DFT results

MgPt2Be2 [P4/mbm, #127]
functional: DFT-r2SCAN
unit cell volume: 124.9 Å³
number of formula units Z: 2

Ti3MoC4 [R-3m, #166]
functional: DFT-r2SCAN
unit cell volume (hexagonal axes, 24 atoms): 243.6 Å³

CuAl7 [Cmmm, #65]
functional: HISS
unit cell volume: 248.9 Å³
number of formula units Z: 2
volume per atom: 15.56 Å³

RbSbTe2 [R3m, #160]
functional: DFT-PBEsol
unit cell volume (hexagonal axes): 436.5 Å³
number of atoms in the cell: 12

Sc2YGaN4 [Pmmm]
functional: PET-OMAD-S (machine-learned potential)
unit cell volume: 92.48 Å³
number of formula units Z: 1

Mn5Si3B [P63/mcm, #193]
functional: DFT-r2SCAN
unit cell volume: 205.4 Å³
number of atoms in the cell: 18
volume per atom: 11.41 Å³

Al4Mo2O9 [P-3c1, #165]
functional: r2SCAN+U
unit cell volume (30 atoms): 287.4 Å³

Cu3TeS3Cl [R3m, #160]
functional: PET-OMAD-S (machine-learned potential)
unit cell volume (hexagonal axes, 24 atoms): 465.8 Å³

C4H9Cl2F3O3PTeSb [P21/c]
functional: r2SCAN+D3(BJ)-ATM
unit cell volume: 1260 Å³
number of formula units Z: 4
volume per atom: 13.13 Å³

In2TeSe [R3m]
functional: DFT-PBEsol
unit cell volume (hexagonal axes, 12 atoms): 325.6 Å³
volume per atom: 27.13 Å³

LaYScTe3 [P21/m, #11]
functional: r2SCAN+rVV10
unit cell volume (12 atoms): 366.2 Å³

ordered Cd0.2Hg0.4Zn0.4Se [R3m, #160]
functional: DFT-HSE06
unit cell volume (hexagonal axes, 30 atoms): 803.7 Å³

ordered Zn0.25Hg0.75S [P-43m, #215]
functional: DFT (LDA)
unit cell volume (8 atoms): 184.9 Å³
volume per atom: 23.11 Å³

Co6In2CN [Fm-3m]
functional: DFT-r2SCAN
unit cell volume (Z = 4): 450.1 Å³

AgZn2GaSe4 [I-42m, #121]
functional: Hartree-Fock
unit cell volume (Z = 2): 422.1 Å³

LaCo4B [P6/mmm, #191]
functional: DFT-r2SCAN
unit cell volume (Z = 2): 154.9 Å³
volume per atom: 12.91 Å³